Simulation summary

* orthorhombic TaRhPt in Imm2: r²SCAN single-crystal elastic constant C11 339 GPa, single-crystal elastic constant C12 264 GPa, single-crystal elastic constant C13 152 GPa, single-crystal elastic constant C22 374 GPa, single-crystal elastic constant C23 237 GPa, single-crystal elastic constant C33 395 GPa
* monoclinic BaZnB2O5 in C2: r²SCAN single-crystal elastic constant C11 129 GPa, single-crystal elastic constant C12 39.7 GPa, single-crystal elastic constant C13 53.6 GPa, single-crystal elastic constant C22 160 GPa, single-crystal elastic constant C23 34.0 GPa, single-crystal elastic constant C33 59.5 GPa
* Nb5Ru in P4/mmm: r²SCAN single-crystal elastic constant C11 288 GPa, single-crystal elastic constant C12 183 GPa, single-crystal elastic constant C13 138 GPa, single-crystal elastic constant C33 309 GPa, single-crystal elastic constant C44 47.0 GPa, single-crystal elastic constant C66 41.3 GPa
* Mn2Co2NiIrAl2 in P-4m2: r²SCAN single-crystal elastic constant C11 367 GPa, single-crystal elastic constant C12 58.4 GPa, single-crystal elastic constant C13 147 GPa, single-crystal elastic constant C33 284 GPa, single-crystal elastic constant C44 151 GPa, single-crystal elastic constant C66 65.6 GPa
* monoclinic Er2FeSi2 in C2/m: r²SCAN single-crystal elastic constant C11 178 GPa, single-crystal elastic constant C12 61.9 GPa, single-crystal elastic constant C13 42.7 GPa, single-crystal elastic constant C22 198 GPa, single-crystal elastic constant C23 56.1 GPa, single-crystal elastic constant C33 203 GPa
* monoclinic Pb2NbO2(SeO3)2Cl in P2_1: r²SCAN single-crystal elastic constant C46 10.0 GPa
* MgSc8S4 in I4/m: r²SCAN single-crystal elastic constant C11 105 GPa, single-crystal elastic constant C12 55.5 GPa, single-crystal elastic constant C13 44.4 GPa, single-crystal elastic constant C33 147 GPa, single-crystal elastic constant C44 52.0 GPa, single-crystal elastic constant C66 38.7 GPa
* rhombohedral ScNb3Fe8 in R3m: r²SCAN single-crystal elastic constant C11 289 GPa, single-crystal elastic constant C12 97.1 GPa, single-crystal elastic constant C13 85.9 GPa, single-crystal elastic constant C33 287 GPa, single-crystal elastic constant C44 86.8 GPa, single-crystal elastic constant C14 -10.7 GPa
* monoclinic Y8Cu2S in C2/m: r²SCAN single-crystal elastic constant C46 -4.5 GPa
* triclinic BiVO(PO4) in P-1: r2SCAN+U single-crystal elastic constant C24 0.4 GPa, single-crystal elastic constant C25 6.1 GPa, single-crystal elastic constant C26 -6.6 GPa, single-crystal elastic constant C34 2.9 GPa, single-crystal elastic constant C35 -21.8 GPa, single-crystal elastic constant C36 11.6 GPa
* cubic Ag3HfTe4 in P-43m: r2SCAN+rVV10 single-crystal elastic constant C11 32.0 GPa, single-crystal elastic constant C12 12.1 GPa, single-crystal elastic constant C44 2.4 GPa
* triclinic C26H36N2O2 in P-1: r2SCAN+rVV10 single-crystal elastic constant C44 10.3 GPa, single-crystal elastic constant C55 8.8 GPa, single-crystal elastic constant C66 5.1 GPa, single-crystal elastic constant C14 -2.6 GPa, single-crystal elastic constant C15 -0.6 GPa, single-crystal elastic constant C16 -1.8 GPa